* Rh(111) on C(0001) (graphite structure): r2SCAN+rVV10 film–substrate separation 2.24 Å
* AgInF₄ [#14], mobile holes (h⁺): r2SCAN + SOC (remark: The undoped crystal's own electrons and holes change the coefficient by 10 μV/K or more up to 10¹⁸ per cm³ at 900 K, and the second set's often at heavier doping and lower temperature too. Those values hang on the gap, and on giving electrons and holes the same relaxation time. r2SCAN usually makes a gap too narrow. HSE06 gives these bands a gap of 2.61 eV; The holes are so heavy that they may hop rather than move in bands, which the calculation assumes) Seebeck coefficient at 900 K and a carrier concentration of 1e+18 cm⁻³ 267 uV/K, Seebeck coefficient at 900 K and a carrier concentration of 1e+19 cm⁻³ 594 uV/K, Seebeck coefficient at 900 K and a carrier concentration of 1e+20 cm⁻³ 404 uV/K, Seebeck coefficient at 900 K and a carrier concentration of 1e+21 cm⁻³ 204 uV/K
* Ba₂Sc₂O₅ [#123], 9 GPa: DFT (LDA) minimum optical phonon frequency ω_min at the Γ point (imaginary modes negative) 97.14 cm-1
* SmRh₃C [#221]: r2SCAN + SOC (remark: The undoped crystal's own electrons and holes change the coefficient by 10 μV/K or more up to 10²⁰ per cm³ at 300 K, up to 10²¹ at 600 K and up to 10²¹ at 900 K, and the second set's often at heavier doping and lower temperature too. Those values, of which some even have their sign reversed, hang on the overlap, and on giving electrons and holes the same relaxation time. r2SCAN can close a real gap. In the DFT code and without spin-orbit coupling, HSE06 gives these bands no gap) Seebeck coefficient α at 300 K without doping -8 uV/K, Seebeck coefficient α at 600 K without doping -12 uV/K, Seebeck coefficient α at 900 K without doping -12 uV/K
* Ag₂MgGeO₄ [I4̄], neodymium replacing silver, on the 2c site with fractional coordinates (0, 0.5, 0.25): r2SCAN with HSE06 band edges (remark: further charges may be stable; 4f levels left out) transition level ε(+/2+) measured from the VBM 1.79 eV, transition level ε(+/2+) measured down from the CBM 0.19 eV, transition level ε(0/+) measured down from the CBM 0.05 eV
* RaTe₂ [#15]: DFT-HSE06 calculated electronic band gap 1.04 eV
* CuI(100) [F4̄3m] grown on CuAlTe₂(001) [I4̄2d], lattice match 3: r2SCAN+rVV10 with HSE06 band edges (remark: not checked against measurements) valence band offset (film relative to the substrate) 0.00 eV, conduction band offset (film relative to the substrate) 0.45 eV
* beta-LiGaO₂, V_O×: r2SCAN with the RPA's correction formation energy of a neutral O vacancy including the random phase approximation correction 4.76 eV
* Ag₆ZnGa₂ [#12]: DFT-r2SCAN DOS at the Fermi level 0.24 per eV per atom
* Zn₈Al₈BiAs₇S₈ [#160], (011̄8) facet: DFT-r2SCAN surface energy 0.64 J m-2
* Ta₈CoSi₃ [#67]: DFT-r2SCAN mass density 13.87 g cm⁻³, energy relative to competing phases 31 meV atom⁻¹, atomisation energy per atom 7.37 eV atom⁻¹, total DOS at the Fermi energy 0.56 per eV per atom
* C14H14IN3O2 [P-1]: r2SCAN+rVV10 first-neighbor distance r(C–H) 1.08 Å, C–C nearest-neighbor distance 1.21 Å, N–N nearest-neighbor distance 1.30 Å, first-neighbor distance r(C–N) 1.35 Å, first-neighbor distance r(C–O) 1.36 Å, first-neighbor distance r(C–I) 2.06 Å
* Sr₃WN₄ [#15]: r2SCAN+rVV10 mass density 5.57 g cm⁻³, energy relative to competing phases -78 meV atom⁻¹, atomisation energy per atom 5.39 eV atom⁻¹
* TaNi₂(110) [I4/mmm]/B₁₃C₂(011̄2) [R3̄m] stack: r2SCAN+rVV10 ideal work of separation 4.64 J m-2, shortest interatomic distance across the interface 1.96 Å, contact potential difference (CPD) -0.44 eV
* TiNbAuZn [#47]: DFT-r2SCAN Drude plasma energy ħΩ_p 4.65 eV, v_F,rms 4.36 ×10⁵ m/s, ρ·λ 10.8 ×10⁻¹⁶ Ω m², minimum plasma energy ħω_p 4.28 eV, maximum Drude plasma frequency 5.27 eV, ρ × λ (best axis) 8.21 ×10⁻¹⁶ Ω m²
* SrSiN₂ [#64]: DFT-r2SCAN ΔE_hull 0.0 meV atom⁻¹, atomisation energy per atom 5.40 eV atom⁻¹, mass density 4.35 g cm⁻³
* Bi₃SbSe₆ [#11]: r2SCAN+rVV10 ΔE_f -0.38 eV atom⁻¹
* Ca₆Mg₃CdAl₂ [#107]: PET-MAD-S 1.6 (machine-learned potential) isotropic shear modulus μ (Hill approximation) 18.10 GPa, E_VRH 45.06 GPa, highest zone-center phonon frequency of the computed cell 219.2 cm-1, enthalpy of mixing ΔH_mix from the P4/mmm end members Ca₃Mg₂Al and Ca₃Cd₂Al 2.502 meV atom⁻¹, isotropic Poisson ratio (VRH) 0.245, speed of sound (longitudinal, polycrystalline) 4.822 km/s
* BS₂ [#14]: r2SCAN+rVV10 average phonon frequency of the B atoms 661 cm-1, average phonon frequency of the S atoms 279 cm-1
* Ni2TiIn [Fm-3m]: DFT-r2SCAN critical temperature for superconductivity with Coulomb parameter μ* = 0.10 3.3 K, critical temperature for superconductivity with Coulomb parameter μ* = 0.16 1.6 K
* Hf₂CoZn [#123]: DFT-r2SCAN normalized volume derivative of the magnetic moment, (V/M)(dM/dV) 1.01, bulk modulus (K) 134 GPa
* Au2AsPSe8 [P1]: r2SCAN+D3(BJ) hole effective mass m_h* harmonically averaged over directions 1.806 m_e, highest zone-center phonon frequency of the computed cell 466.1 cm-1, enthalpy of mixing ΔH_mix from the P1̄ end members AuPSe₄ and AuAsSe₄ 0.002 meV atom⁻¹
* Ir3Si [I4/mcm]: DFT-r2SCAN percentage change in lattice constant a for a volume change of 1% 0.37, percent change in lattice parameter c per 1% change in volume 0.26
* NaClO₂·3H₂O [#2]: r2SCAN+rVV10 C24 -5.3 GPa, C25 5.4 GPa, C26 2.7 GPa, C34 -0.6 GPa, C35 8.1 GPa, C36 4.6 GPa
* RbCuBr₃ [#139]: r2SCAN+rVV10 average phonon frequency of the Rb atoms 59 cm-1, average phonon frequency of the Cu atoms 140 cm-1, average phonon frequency of the Br atoms 93 cm-1
* NaNbF6 [R-3]: DFT-r2SCAN effective hole mass parallel to the ab plane 14 m_e, hole effective mass along [001] 14 m_e
* Zr₅Ga₃S [#193]: DFT-r2SCAN mean ε2 over 800–2500 nm (interband only, no Drude term) 30
* WFe₂ Laves phase, (101̄1) facet: DFT-r2SCAN E_vac − E_F 4.33 eV
* NiPt2Ag5 [Cmmm]: PBEsol+DMFT largest persistent d-electron local moment in the paramagnet 0.789 Bohr magnetons, largest instantaneous d-electron local moment 1.054 Bohr magnetons
* 4H-SiC, Sb hopping between interstitial positions, 3+ charge state: RPA+ on r2SCAN's orbitals (remark: this method missed its lab check) (0 0 1) in-plane migration barrier 3.82 eV
* KCuCoBr₅ [#15]: r2SCAN+U+rVV10 first-neighbor distance r(Co–Br) 2.39 Å, first-neighbor distance r(Cu–Br) 2.42 Å, first-neighbor distance r(K–Br) 3.29 Å
* Hf5Ru3 [P4/mmm], (103) surface: DFT-r2SCAN E_vac − E_F 4.17 eV